crystal, space group, system, functional, remark, result
monoclinic Hf4InGa, "C2/m, monoclinic", lattice fixed to that of Ti4InGa, DFT-r2SCAN, doubtful: it relaxed to a cell whose proportions differ from the given one's by over 8%, N(E) within ~0.2 eV of E_F 0.549 states/eV per atom
trigonal WTi2S2Se4, "P3m1, trigonal", -, r2SCAN+D3(BJ), -, mass per unit volume 5.763 g/cm^3; mean NN distance 2.505 Å; lattice parameter along the a axis 3.354 Å; unit-cell edge length c 19.50 Å; ⟨d⟩ from the Ti site to its 6 NNs 2.532 Å
TlGaNpBr6, P42nm, -, r2SCAN+U, -, mean Bader effective charge Q_B of Tl 0.73 e; mean Bader effective charge Q_B of Ga 0.72 e; mean Bader effective charge Q_B of Np 2.17 e; mean Bader effective charge Q_B of Br -0.60 e
orthorhombic BaTaN2, "Cmce, orthorhombic", -, DFT-r2SCAN, -, magnitude of the Ta quadrupole coupling constant 2644 MHz; highest nuclear quadrupole resonance frequency of tantalum 567 MHz
Li3Mo(PO4)2, C2/m, -, DFT-HSE06, -, calculated direct band gap 4.04 eV
tetragonal ScRu2Sn, "P4/mmm, tetragonal", -, DFT-r2SCAN, -, average Bader volume of Sc 9.6 Å3; average Bader volume of Ru 19.2 Å3; average Bader volume of Sn 16.6 Å3
orthorhombic WO3, "Pbcm, orthorhombic", "missing oxygen atom (v_{O}), Wyckoff position 4d (0.5, 0.74, 0.25)", DD-RSH-CAM, "further charges may be stable; The perfect crystal gains by a distortion that a defect or a carrier set off in another calculation, so it is probably unstable at 0 K, and these numbers are for the undistorted form", luminescence band width at 300 K for capture of a hole by the defect with charge +1 0.46 eV
tetragonal ZrTaFe2, "P4/mmm, tetragonal", -, DFT-r2SCAN, -, V_zz(Zr) -4.41 ×10²¹ V/m²; zirconium electric field gradient (EFG) asymmetry parameter 0.60; magnitude of the Zr quadrupole coupling constant 18.8 MHz; highest nuclear quadrupole resonance frequency of zirconium 5.31 MHz; V_zz(Ta) -5.17 ×10²¹ V/m²; tantalum electric field gradient (EFG) asymmetry parameter 0.27